Computed values

1. Na3AlB4O9 (P2_1/m): r2SCAN enthalpy of formation -2.62 eV atom⁻¹
2. LaCuZrN2 (P2_1/m): r2SCAN enthalpy of formation -1.35 eV atom⁻¹